{"formula": "cubic Cl6CrNaRb2", "sg": "#225", "xc": "HSE06", "birefringence at 193 nm from the HSE06 band structure": 0.029, "refractive index n at 193 nm from the HSE06 band structure": 1.94}
{"formula": "rhombohedral molybdenum trifluoride", "sg": "#167", "xc": "HSE06", "birefringence at 193 nm from the HSE06 band structure": 0.020, "refractive index n at 193 nm from the HSE06 band structure": 1.71}